DFT results

Al4IrCo5WTi (space group Pmmm, no. 47)
functional: DFT (r2SCAN)
remark: another spin order may be lower
net magnetic moment: 3.75 μB/formula unit

Cd5Te4S (space group I-4, no. 82)
functional: r2SCAN+rVV10
net magnetic moment: 0.00 μB/formula unit

Ni3FeCo4 (space group Im-3m, no. 229)
functional: DFT (PBEsol)
remark: another spin order may be lower
net magnetic moment: 11.12 μB/formula unit

Na2Li2SrP2 (space group R-3m)
functional: r2SCAN+rVV10
net magnetic moment: 0.00 μB/formula unit

In2AuSr (space group Cmcm, no. 63)
functional: DFT (r2SCAN)
net magnetic moment: 0.00 μB/formula unit

Mn3Cs2S4 (space group Ibam, no. 72)
functional: DFT (r2SCAN)
net magnetic moment: 0.00 μB/formula unit

Ir2CaBa3O8 (space group P-3m1, no. 164)
functional: hybrid DFT (HSE06)
remark: another spin order may be lower
net magnetic moment: 2.00 μB/formula unit

TlNaS2 (space group I41/amd, no. 141)
functional: DFT (r2SCAN)
net magnetic moment: 0.00 μB/formula unit

Co4Ni6CuRu (space group I4/mmm)
functional: MS0
remark: another spin order may be lower
net magnetic moment: 13.11 μB/formula unit

Li3B2O4F (space group P21, no. 4)
functional: DFT (r2SCAN)
net magnetic moment: 0.00 μB/formula unit

AlCaBS4 (space group I-4, no. 82)
functional: DFT (r2SCAN)
net magnetic moment: 0.00 μB/formula unit

Ca2Ge (space group Pnma)
functional: DFT (r2SCAN)
net magnetic moment: 0.00 μB/formula unit

Sc3Y (space group P63/mmc, no. 194)
functional: DFT (PBE)
net magnetic moment: 0.00 μB/formula unit

IrPb (space group P6/mmm)
functional: DFT (r2SCAN)
net magnetic moment: 0.00 μB/formula unit

BiCaBa2O6 (space group Fm-3m, no. 225)
functional: r2SCAN+rVV10
net magnetic moment: 1.0 μB/formula unit

Ag3Co3Sb4 (space group C2/m, no. 12)
functional: r2SCAN+rVV10
net magnetic moment: 0.00 μB/formula unit

Fe2Al2As2O9 (space group Pbam)
functional: PBE+U
net magnetic moment: 0.00 μB/formula unit

Pd4IrCo3 (space group P4mm, no. 99)
functional: DFT (r2SCAN)
net magnetic moment: 8.43 μB/formula unit

NpBeAcN3 (space group P21/m, no. 11)
functional: DFT (r2SCAN)
net magnetic moment: 0.00 μB/formula unit

TaCoTe2 (space group Pmna, no. 53)
functional: r2SCAN+rVV10
net magnetic moment: 0.00 μB/formula unit

Nb3Ba4KS12 (space group P-1, no. 2)
functional: DFT (r2SCAN)
net magnetic moment: 0.00 μB/formula unit

MoZr4C5 (space group I4/m, no. 87)
functional: DFT (r2SCAN)
net magnetic moment: 0.00 μB/formula unit

AuAgH2S2 (space group P2/c, no. 13)
functional: r2SCAN+D4
net magnetic moment: 0.00 μB/formula unit

Au3Th (space group P63/mmc, no. 194)
functional: DFT (r2SCAN)
net magnetic moment: 0.00 μB/formula unit